Calculations on Sc8Ni2Au in C2/m with r2SCAN meta-GGA yield a unit cell volume of 457.4 Å³ and a number of formula units Z of 2.

With MACE-MPA-0 (machine-learned potential), we obtain for YPdAlO4 in I4mm a volume of the conventional unit cell (14 atoms) of 199.0 Å³.

Calculations on CuInSn in F-43m with LAK yield a unit cell volume (12 atoms) of 273.8 Å³ and a volume per atom of 22.82 Å³.

With GGA-PBEsol, we obtain for CaBF$_{5}$ in Pmn2$_{1}$, #31 a unit-cell volume of 150.1 Å³, a number of atoms in the cell of 14 and a volume per atom of 10.72 Å³.